Simulation summary

[r2SCAN meta-GGA] Nd2Cu2O5 in Pbam, at 300 K: lattice thermal conductivity (a) = 2.3 W/(m K), lattice thermal conductivity (b) = 2.1 W/(m K), lattice thermal conductivity (c) = 3.6 W/(m K)
[r2SCAN+rVV10] C3H7MgNO7 in P2_12_12_1, #19: quadrupole coupling size (Mg) = 1.99 MHz, highest NQR line (Mg) = 0.566 MHz
[r2SCAN+rVV10] aluminum chloride oxide in Pmmn, #59: mean Bader charge (Al) = 2.56 e, mean Bader charge (O) = -1.73 e, mean Bader charge (Cl) = -0.83 e
[r2SCAN meta-GGA] CaTiPt2Ga2 in P-3m1: shear modulus = 38.2 GPa, Young's modulus = 102 GPa, Poisson ratio = 0.33, density = 9.24 g/cm³, hydrostatic bulk modulus = 87.3 GPa, universal anisotropy index = 1.2